Simulation summary

Calculations on ZrBr (C2/m) with PBE yield a conventional cell volume of 854.7 Å³ and a number of formula units Z of 16.
Calculations on Bi3TeS6 (P21/m) with r2SCAN+rVV10 yield a conventional cell volume (20 atoms) of 541.8 Å³.
With r2SCAN, we obtain for GdCoB4 (Pbam, #55) a conventional cell volume (Z = 4) of 232.6 Å³.
Calculations on CsK3F4 (Pm-3m, #221) with r2SCAN yield a conventional cell volume (8 atoms) of 171.9 Å³.